Computed values

Within r2SCAN meta-GGA, Y4ScIn5 (space group P4/mmm, no. 123) (remark: metallic, and in good metals electrons carry most of the heat) is found to have a bulk modulus divided by modulus of rigidity of 2.58, a v_l of 3.90 km/s, a S-wave velocity V_S of 1.97 km/s, a v_m of 2.21 km/s, a Debye temperature θ_D of 223 K and a κ_min of 0.50 W/m-K.
Within r²SCAN+rVV10, LaYbSe3 (space group Cmcm, no. 63) is found to have a bulk modulus divided by modulus of rigidity of 2.36, a v_l of 3.83 km/s, a S-wave velocity V_S of 1.99 km/s, a v_m of 2.23 km/s, a Debye temperature θ_D of 222 K and a κ_min of 0.49 W/m-K.
Within r²SCAN+rVV10, MgGeTe2 (space group R-3m, no. 166) is found to have a bulk modulus divided by modulus of rigidity of 1.60, a v_l of 4.19 km/s, a S-wave velocity V_S of 2.45 km/s, a v_m of 2.71 km/s, a Debye temperature θ_D of 271 K and a κ_min of 0.57 W/m-K.
MgRuAs (space group P-62m, no. 189) was studied in r2SCAN meta-GGA (remark: metallic, and in good metals electrons carry most of the heat), where its bulk modulus divided by modulus of rigidity equals 2.34, its v_l equals 5.62 km/s, its S-wave velocity V_S equals 2.94 km/s, its v_m equals 3.28 km/s, its Debye temperature θ_D equals 391 K and its κ_min equals 1.0 W/m-K.